Computed values

Compound  Space group  Case  Method  Remark  Result
SrAu2O4  I41/a, No. 88  (121) face, terminated by a half layer of Au, with O beneath, from the bulk band edges  DFT-r2SCAN  -  surface electron affinity 4.04 eV
wolframite-type magnesium tungstate  P2/c, No. 13  (011) face, O-terminated, with Mg beneath, from the bulk band edges  DFT-r2SCAN  -  surface electron affinity 2.83 eV
MgZn3Se4  I-42m  (102) surface, ending in MgZn3Se4 over MgZn3Se4, from the bulk band edges  DFT-r2SCAN  -  surface electron affinity 3.93 eV
Ba3ZrSn2O9  P-3m1  (01-11) surface, ending in ZrSn2O6 over Ba3O3, from the bulk band edges  DFT-r2SCAN  -  surface electron affinity 2.48 eV
Sr5Cu2O8  I4/mmm, No. 139  (100) face, SrCu2O4-terminated, with Sr2O2 beneath, from the bulk band edges  DFT-HSE06  -  surface electron affinity 3.91 eV
Pr3SbO7  Cmcm  (001) surface, ending in Pr2O3 over 2 O, from the bulk band edges  DFT-HSE06  4f levels left out  surface electron affinity 0.56 eV
CeO2  -  (111) film, about 9 Å thick, with S for the outermost O  DFT-r2SCAN  -  electron affinity 6.61 eV
Rb2ZnI4  P21/m  (001) surface, ending in Rb over I, from the bulk band edges  DFT-HSE06  -  surface electron affinity 1.58 eV
strontium indate  Pnma, No. 62  (100) face, Sr-terminated, with O beneath, from the bulk band edges  DFT-r2SCAN  -  surface electron affinity 2.10 eV
SrMoAsO6  P312  (10-10) surface, ending in 2 O over Sr, from the bulk band edges  r2SCAN+U  -  surface electron affinity 2.62 eV
CsMgBi  P4/nmm, No. 129  (100) face, 5.0 Å film  DFT-PBEsol  -  surface electron affinity 1.73 eV
potassium metavanadate  Pbcm, No. 57  (100) face, O-terminated, with O, V and O beneath, from the bulk band edges  DFT-r2SCAN  -  surface electron affinity 5.46 eV